First-principles data

Compound, Space group, Method, Energy separation between the two highest valence bands [eV]
In2AlAs3, I-4m2, r2SCAN+rVV10, 0.00
tetragonal Rb2AgAlH6, "I4/mmm, #139", r2SCAN meta-GGA, 2.79